Calculated properties

According to r²SCAN, Ga4 Pt2 Sc1 Y1 in #38 has a colour parameter L* of 78, an a* value of 2, a CIELAB b* of 2 and a C*ab of 2.

According to r²SCAN, Cu1 Sc1 Zr2 in #99 has a ρλ figure of merit along the worst transport axis of 21.3 ×10⁻¹⁶ Ω m² and a spin polarization of the current of -14 %.

At the r2SCAN+rVV10 level, the (110) facet of C10H12Br4N2Pb in #12 (outermost layer PbBr2, subsurface 2 H, from the bulk band edges) shows a surface ionization energy of 5.92 eV.

At the r²SCAN level, Au2 Pd1 Sc8 in #12 shows a N(EF) of 0.44 per eV per atom.

According to r2SCAN's bands fitted to HSE06's (with spin-orbit coupling), Ba1 Ni1 O2 in #63 (temperature: 600, bands: hse06, carriers: holes, doping: 19) has an E_CBM − E_VBM of the bands used (HSE06+SOC) of 2.61 eV.

At the r2SCAN+rVV10 level, VSbF10 in P-1 shows a mean V Bader volume of 6.0 Å^3, a mean Sb Bader volume of 8.3 Å^3 and a mean F Bader volume of 14.7 Å^3.

At the r2SCAN+rVV10 level, FrRb3Na2Bi2 in P3m1 shows a conduction-band density-of-states effective mass of 0.10 m_e, a Nc at 300 K of 8e+17 cm^-3, a CB1–CB2 separation of 1.65 eV, an effective mass (holes) of 2.4 m_e, a mh* (DOS) of 4.2 m_e and a valence-band effective DOS at 300 K of 2.1e+20 cm^-3.

At the r²SCAN level, Pd2 Pt1 Zn5 in #139 shows an unscreened intraband plasma energy of 6.18 eV, a minimum unscreened ħω_p over polarizations of 5.87 eV, a lowest-energy plasmon of 13.88 eV, a localized surface plasmon resonance quality factor −ε1/ε2 at 633 nm of 1.7, an absorptance averaged over the solar spectrum in the opaque limit of 25 % and a visible light transmittance of a 10 nm film of 41 %.

At the r²SCAN level, Ga1 Nb1 O4 in #12 shows a volumetric mass density of 5.04 g cm⁻³, an E_hull (compound itself excluded from the hull) of -11 meV/atom and a crystal binding energy relative to isolated atoms of 6.00 eV atom⁻¹.

At the r2SCAN+rVV10 level, NbP (001) (I41md)/PbTe (100) (Fm-3m) shows a shortest nearest-neighbor distance across the interface of 2.87 Å.

At the r2SCAN+rVV10 level, (NH4)2SrFe(CN)6·2H2O in #15 shows a n(Fe 3d) per atom summed over filled states of 6.8, a mean energy of the filled iron 3d states measured from the valence band edge of -1.42 eV, a n(C 2p) per atom summed over filled states of 2.5, a mean energy of the filled carbon 2p states measured from the valence band edge of -3.85 eV, a n(O 2p) per atom summed over filled states of 5.0 and a mean energy of the filled oxygen 2p states measured from the valence band edge of -4.79 eV.

At the r2SCAN with HSE06 band edges level, V_Zn in stannite Cu2ZnGeSe4 in #121 (in the growth that favours it most) (remark: further charges may be stable) shows a formation energy (charge 0, Fermi level at VBM) of 1.44 eV, a formation energy (charge -1, Fermi level at VBM) of 1.46 eV and a formation energy (charge -2, Fermi level at VBM) of 1.68 eV.

According to r²SCAN, Ni9 Sc2 Sr1 in #166 has an average Sr Bader charge of 1.24 e, an average Sc Bader charge of 1.55 e and an average Ni Bader charge of -0.48 e.

According to r2SCAN+rVV10, ZrO2 (11-1) (P21/c)/ZnWO4 (111) (P2/c), fit 2 has an interface separation energy of 1.52 J/m2, a shortest nearest-neighbor distance across the interface of 1.96 Å and a dipole potential step across the interface of -0.188 eV.

According to PBE+D3, Ce1 Pt2 in #227 has a Ce spin moment of 0.70 μB.

At the r²SCAN level, C1 Hf1 Si1 V1 in #31 shows a theoretical band gap of 0.00 eV.

According to r²SCAN, BiMoO4Cl in C2/m has an electron effective mass of 1.70 m_e.

According to r²SCAN, Ca2 Ni1 Rh1 Sn2 in #26 has a total DOS at the Fermi energy calculated with SOC of 0.49 per eV per atom.

According to LDA+SOC, C1 Ge1 Si2 in #186 (-2.25% biaxial strain in the (0001) plane, other dimensions held) has a density of states within about 0.2 eV of the Fermi energy of 0.210 states/eV per atom.

At the HSE level, the (110) facet of In2 Sn1 Te1 in #122 (outermost layer In, subsurface SnTe, from the bulk band edges) shows a surface electron affinity χ of 4.39 eV.

At the r2SCAN+U and HSE06 level, Al3 Cr1 O6 in #7 shows an elastic modulus c46 of -2.3 GPa.

According to r2SCAN+U, Ba1 F4 O1 V1 in #43 (remark: without LO-TO splitting) has a highest phonon wavenumber at q = 0 (without LO–TO splitting) of 1011 1/cm.

At the HSE level, Sn_In in Al1 In1 Mg1 Te4 in #82 shows a charge-state transition level (+/0) referenced to the VBM of 1.30 eV, a charge-state transition level (+/0) under the CBM of 0.88 eV, a charge-state transition level (0/-) referenced to the VBM of 1.51 eV and a charge-state transition level (0/-) under the CBM of 0.68 eV.

At the r²SCAN level, Ba1 Pd3 Sb5 in #191 shows a cell volume per atom of 26.6 Å^3/atom.

At the r²SCAN level, Pd3 Sn2 Y1 in #194 shows an Y 4d PDOS at EF (states/eV/Y atom) of 0.89, a Pd 4d PDOS at EF (states/eV/Pd atom) of 0.26, a Sn 5s PDOS at EF (states/eV/Sn atom) of 0.054 and a Sn 5p PDOS at EF (states/eV/Sn atom) of 0.47.

According to r2SCAN+U+rVV10, Ag1 Br1 Cl3 Fe1 in #1 has a Curie–Weiss temperature of -31 K.

At the r²SCAN level, Ni8 Sb1 Sn2 in #71 shows a total DOS at the Fermi energy calculated with SOC of 0.62 per eV per atom.

According to HSE, C in place of Ge or Si at the interface of Si0.75Ge0.25 on Si(110) (1.19×10¹⁴ per cm²) (remark: the alloy is an ordered stand-in) has a total energy with the impurity replacing Si in the interior of Si minus that with it at the main interface site of 0.07 eV, an energy difference ΔE (substitutional site in the 2nd Si atomic plane minus main interfacial site) of 0.01 eV, a substitutional impurity energy in the first atomic plane of silicon, referenced to the principal interfacial site of 0.00 eV and a relative energy (Ge site in bulk-like Si0.75Ge0.25 vs. main interface site) of 0.03 eV.

According to r²SCAN, Ge2 Lu2 O7 in #12 has an elastic modulus c46 of 20.5 GPa.

At the r2SCAN+rVV10 level, C5H16Cl2O9P2Zn in #2 shows an elastic modulus c44 of 6.3 GPa, an elastic modulus c55 of 7.8 GPa, an elastic modulus c66 of 12.5 GPa, an elastic modulus c14 of -2.2 GPa, an elastic modulus c15 of -1.3 GPa and an elastic modulus c16 of 2.4 GPa.

At the r²SCAN level, Fe1 Si3 in #11 shows a theoretical band gap of 0.00 eV.

According to r²SCAN, Ag1 F6 Fr2 in #139 has a cell volume per atom of 22.0 Å^3/atom.